{"formula": "Ni₃IrSi₂", "sg": "Pmc2₁", "xc": "r2SCAN", "plasma frequency [eV]": 2.86, "root-mean-square Fermi velocity [×10⁵ m/s]": 3.68, "ρλ [×10⁻¹⁶ Ω m²]": 23.8, "minimum unscreened plasma frequency [eV]": 1.93, "ħω_p (max) [eV]": 3.55, "ρ_0λ along the best axis [×10⁻¹⁶ Ω m²]": 16.0}